Computed values

Within r2SCAN+rVV10, Hf4C3Br2 (P-3m1) is found to have a volume of the conventional unit cell of 145.8 Å³ and a number of atoms in the cell of 9.

Ir2ZrSc (Fm-3m) was studied in SevenNet-l3i5 (machine-learned potential), where its volume of the conventional unit cell equals 280.9 Å³, its number of formula units Z equals 4 and its volume per atom equals 17.56 Å³.

AgCu5Co4La2 (C2/m) was studied in DFT-r2SCAN, where its volume of the conventional unit cell equals 757.4 Å³ and its number of atoms in the cell equals 48.

Mo2KCl7 (C2) was studied in DFT-r2SCAN, where its volume of the conventional unit cell (Z = 2) equals 500.0 Å³ and its volume per atom equals 25.00 Å³.

BaMg2Au2 (I4/mmm) was studied in DFT-PBE, where its volume of the conventional unit cell equals 258.2 Å³ and its number of formula units Z equals 2.

CuMg3O4 (Pm-3m) was studied in DFT-r2SCAN, where its volume of the conventional unit cell (8 atoms) equals 73.84 Å³.

Zn4IrCu (I4/mmm) was studied in PET-OMat-S (machine-learned potential), where its volume of the conventional unit cell equals 203.7 Å³ and its number of formula units Z equals 2.

Y3ScAl4O12 (Pm) was studied in DFT-r2SCAN, where its volume of the conventional unit cell (Z = 1) equals 199.6 Å³.

Cu2AgAsS4 (Fmm2) was studied in DFT-r2SCAN, where its volume of the conventional unit cell equals 621.3 Å³, its number of formula units Z equals 4 and its volume per atom equals 19.42 Å³.

TiNi9Ge2 (Cmmm) was studied in DFT-r2SCAN, where its volume of the conventional unit cell (Z = 2) equals 267.4 Å³.

Ti3Ga2O7 (P2_1/m) was studied in r2SCAN+U, where its volume of the conventional unit cell (24 atoms) equals 327.4 Å³ and its volume per atom equals 13.64 Å³.

Within BEEF-vdW, HgNi2AgSc4 (R-3m) is found to have a volume of the conventional unit cell (hexagonal axes) of 451.4 Å³ and a number of atoms in the cell of 24.

PtIrSr2Si2 (P-4m2) was studied in PET-OMat-S (machine-learned potential), where its volume of the conventional unit cell (Z = 1) equals 146.9 Å³.

Within r2SCAN+rVV10, Hf4Lu2BaS12 (C2/m) is found to have a volume of the conventional unit cell (Z = 2) of 1031 Å³.

Within rVV10, Sc4Ge2Br3Cl (Cm) is found to have a volume of the conventional unit cell of 492.2 Å³, a number of atoms in the cell of 20 and a volume per atom of 24.61 Å³.

Within AM05, YSH (P-6m2) is found to have a volume of the conventional unit cell (3 atoms) of 43.82 Å³.